compound & symmetry & case & theory & remark & result \\
\hline
B2 FeCo & - & dilute Zr solute & r²SCAN & it replaces Fe; with a chemical potential of -0.43 eV for the replaced atom & solution energy referenced to the solute's elemental chemical potential 0.44 eV \\
cubic ZrN & - & dilute zirconium-site niobium & r²SCAN & with a chemical potential of -2.72 eV for the replaced atom & solution energy referenced to the solute's elemental chemical potential -1.13 eV \\
W & - & dilute S solute & r²SCAN & it replaces W & solution energy referenced to the solute's elemental chemical potential 2.74 eV; dissolution energy at saturation 4.10 eV \\
hexagonal Zr5Sb3S & #193 & dilute Si solute & r²SCAN & it replaces Sb; with a chemical potential of -0.97 eV for the replaced atom & solution energy referenced to the solute's elemental chemical potential -0.99 eV \\
Nb & - & dilute La solute & r²SCAN & it replaces Nb & solution energy referenced to the solute's elemental chemical potential 1.87 eV; dissolution energy at saturation 1.87 eV; change in volume on solute incorporation 8.6 Å³ per solute atom; maximum binding energy between the solute and a neighbouring vacancy 1.53 eV \\
hexagonal VGe2 & #180 & dilute Ga solute & r²SCAN & it replaces Ge; with a chemical potential of 0.0 eV for the replaced atom & solution energy referenced to the solute's elemental chemical potential -0.22 eV \\
alpha-MoSi2 & - & dilute Mg solute & r²SCAN & it replaces Si; with a chemical potential of -0.55 eV for the replaced atom & solution energy referenced to the solute's elemental chemical potential 0.94 eV \\
LaRhSn2 & Cmcm & dilute Ru solute & r²SCAN & it replaces Rh; with a chemical potential of -1.02 eV for the replaced atom & solution energy referenced to the solute's elemental chemical potential 0.13 eV \\
orthorhombic Yb3Pd & #62 & dilute Cu solute & r²SCAN & it replaces Pd; with a chemical potential of -2.06 eV for the replaced atom & solution energy referenced to the solute's elemental chemical potential -0.48 eV \\
delta-FeAl3Si2 & #60 & dilute S solute & r²SCAN & it replaces Si; with a chemical potential of 0.0 eV for the replaced atom & solution energy referenced to the solute's elemental chemical potential 0.03 eV \\
B20-type MnGe & - & dilute Sc solute & r²SCAN & it replaces Mn; with a chemical potential of -0.31 eV for the replaced atom & solution energy referenced to the solute's elemental chemical potential -0.97 eV \\
monoclinic Ga2Ti7O6 & #12 & dilute Co solute & r²SCAN & it replaces Ga; with a chemical potential of -0.45 eV for the replaced atom & solution energy referenced to the solute's elemental chemical potential 0.40 eV \\